[r2SCAN] orthorhombic InAg2Mg8 (space group Imm2, orthorhombic): reflectivity for light of wavelength 450 nm = 81 %, reflectivity for light of wavelength 550 nm = 81 %, reflectivity for light of wavelength 633 nm = 81 %, reflectivity for light of wavelength 650 nm = 81 %
[r2SCAN] Y3Sn2Si2 (space group C2/m): reflectivity for light of wavelength 450 nm = 47 %, reflectivity for light of wavelength 550 nm = 47 %, reflectivity for light of wavelength 633 nm = 49 %, reflectivity for light of wavelength 650 nm = 49 %
[r2SCAN] tetragonal InCuTi2 (space group P4/mmm, tetragonal): reflectivity for light of wavelength 450 nm = 48 %, reflectivity for light of wavelength 550 nm = 52 %, reflectivity for light of wavelength 633 nm = 50 %, reflectivity for light of wavelength 650 nm = 50 %
[r2SCAN] tetragonal PtPd4Sc5 (space group P4/mmm, tetragonal): reflectivity for light of wavelength 450 nm = 20 %, reflectivity for light of wavelength 550 nm = 42 %, reflectivity for light of wavelength 633 nm = 60 %, reflectivity for light of wavelength 650 nm = 63 %
[r2SCAN] eta-Ni2Mo4C: reflectivity for light of wavelength 450 nm = 57 %, reflectivity for light of wavelength 550 nm = 60 %, reflectivity for light of wavelength 633 nm = 62 %, reflectivity for light of wavelength 650 nm = 63 %
[r2SCAN] tetragonal NiCaCN (space group P4/nmm, tetragonal): reflectivity for light of wavelength 450 nm = 34 %, reflectivity for light of wavelength 550 nm = 34 %, reflectivity for light of wavelength 633 nm = 32 %, reflectivity for light of wavelength 650 nm = 34 %
[r2SCAN] orthorhombic In2PdY5 (space group Pbam, orthorhombic): reflectivity for light of wavelength 450 nm = 39 %, reflectivity for light of wavelength 550 nm = 49 %, reflectivity for light of wavelength 633 nm = 56 %, reflectivity for light of wavelength 650 nm = 57 %
[r2SCAN] tetragonal Ir4MgSr2Ge3 (space group P-4m2, tetragonal): reflectivity for light of wavelength 450 nm = 52 %, reflectivity for light of wavelength 550 nm = 51 %, reflectivity for light of wavelength 633 nm = 51 %, reflectivity for light of wavelength 650 nm = 51 %
[r2SCAN] orthorhombic SnPt2Sc (space group Pmmn, orthorhombic): reflectivity for light of wavelength 450 nm = 45 %, reflectivity for light of wavelength 550 nm = 50 %, reflectivity for light of wavelength 633 nm = 53 %, reflectivity for light of wavelength 650 nm = 54 %
[r2SCAN] monoclinic Rh3Ca3Ge8 (space group C2/m, monoclinic): reflectivity for light of wavelength 450 nm = 50 %, reflectivity for light of wavelength 550 nm = 55 %, reflectivity for light of wavelength 633 nm = 57 %, reflectivity for light of wavelength 650 nm = 57 %
[r²SCAN+rVV10] orthorhombic Bi2GaCa2 (space group Cmc21, orthorhombic): reflectivity for light of wavelength 450 nm = 50 %, reflectivity for light of wavelength 550 nm = 48 %, reflectivity for light of wavelength 633 nm = 48 %, reflectivity for light of wavelength 650 nm = 48 %
[r2SCAN] orthorhombic GaNiSm (space group Pnma, orthorhombic): reflectivity for light of wavelength 450 nm = 45 %, reflectivity for light of wavelength 550 nm = 53 %, reflectivity for light of wavelength 633 nm = 56 %, reflectivity for light of wavelength 650 nm = 55 %
[r2SCAN] orthorhombic SnAu6Ag5 (space group Immm, orthorhombic): reflectivity for light of wavelength 450 nm = 58 %, reflectivity for light of wavelength 550 nm = 72 %, reflectivity for light of wavelength 633 nm = 81 %, reflectivity for light of wavelength 650 nm = 82 %
[r2SCAN] CoIrGe4 (space group P4/mmm): reflectivity for light of wavelength 450 nm = 50 %, reflectivity for light of wavelength 550 nm = 51 %, reflectivity for light of wavelength 633 nm = 54 %, reflectivity for light of wavelength 650 nm = 56 %
[r2SCAN] orthorhombic Zn3Pt (space group Pmmn, orthorhombic): reflectivity for light of wavelength 450 nm = 43 %, reflectivity for light of wavelength 550 nm = 67 %, reflectivity for light of wavelength 633 nm = 73 %, reflectivity for light of wavelength 650 nm = 74 %
[r2SCAN] trigonal Ga2AuCuHf2 (space group P3m1, trigonal): reflectivity for light of wavelength 450 nm = 47 %, reflectivity for light of wavelength 550 nm = 51 %, reflectivity for light of wavelength 633 nm = 53 %, reflectivity for light of wavelength 650 nm = 54 %